First-principles data

Mg₂SnGeO₆ [#146] was studied in DFT (PBEsol), where its unit cell volume (hexagonal axes, 30 atoms) equals 316.1 Å³.
Within hybrid DFT (HSE06), rhombohedral aluminum carbide is found to have a unit cell volume (hexagonal axes, Z = 3) of 239.7 Å³ and a volume per atom of 11.42 Å³.